{"formula": "tetragonal Sc7Ni6Sb7", "sg": "I-4m2, #119", "xc": "DFT-PBE", "net moment m per formula unit [μ_B]": 0.00}
{"formula": "tetragonal Li2SnGeS4", "sg": "I-42m, #121", "xc": "DFT-r2SCAN", "net moment m per formula unit [μ_B]": 0.00}
{"formula": "MoBr2Cl4", "sg": "C2/m", "xc": "HSEsol", "net moment m per formula unit [μ_B]": 0.00}
{"formula": "orthorhombic TiCrO2Br2", "sg": "Pmm2, #25", "xc": "HSEsol", "remark": "another spin order may be lower", "net moment m per formula unit [μ_B]": 4.00}